Within r2SCAN+rVV10, MnPdSb$_6$ in C2/m is found to have a max. atomic moment of 3.39 μB, a μ$_{0M}$ of 0.00 T, a magnitude of the spin polarisation P at the Fermi energy of 0.00 % and a lowest energy among non-FM spin configurations, referenced to FM of -128 meV per magnetic atom.
Li2SiSSe2 in Imm2 was studied in DFT-HSE06, where its frequency of the lowest Γ-point optical mode (negative values denote imaginary frequencies) equals 55.64 cm-1.
the ZnTaO$_3$ (010) surface in P-1 (Ta termination above a half-occupied layer of O and Zn, from the bulk band edges) was studied in DFT-HSE06, where its surface IP equals 7.04 eV.
zinc-blende cadmium sulfide (+0.5% uniaxial strain parallel to [001]) was studied in DFT-PBEsol, where its strain energy per atom equals 0.043 meV per atom and its axial stress under uniaxial loading (tensile positive) equals 0.119 GPa.
Zr3Ni4Bi2Sb2 in I-42m was studied in DFT-r2SCAN, where its rms vibrational amplitude of zirconium along a single axis at T = 298 K equals 0.066 angstrom, its rms vibrational amplitude of nickel along a single axis at T = 298 K equals 0.073 angstrom, its rms vibrational amplitude of bismuth along a single axis at T = 298 K equals 0.075 angstrom and its rms vibrational amplitude of antimony along a single axis at T = 298 K equals 0.069 angstrom.
AuNbS$_2$ in P-6m2 was studied in DFT-r2SCAN, where its onset of interband transitions equals 0.88 eV, its α$_s$ (opaque sample) equals 59 %, its visible light transmittance of a 10 nm film equals 35 %, its hyperbolic window width equals 0.00 eV and its average imaginary part of the interband relative permittivity (800–2500 nm) equals 3.6.
Y5ZrSb6 in C2/m was studied in r2SCAN+rVV10, where its principal component of the electric field gradient at the zirconium site equals 0.29 ×10²¹ V/m², its EFG asymmetry parameter η at the Zr site equals 0.13, its magnitude of the Zr quadrupole coupling constant equals 1.22 MHz and its Zr NQR frequency ν$_{NQR}$ (highest line) equals 0.364 MHz.
YGaIrO6 in P-31c was studied in DFT-r2SCAN, where its principal component of the electric field gradient at the oxygen site equals 6.64 ×10²¹ V/m², its EFG asymmetry parameter η at the O site equals 0.42, its magnitude of the O quadrupole coupling constant equals 4.11 MHz and its O NQR frequency ν$_{NQR}$ (highest line) equals 1.19 MHz.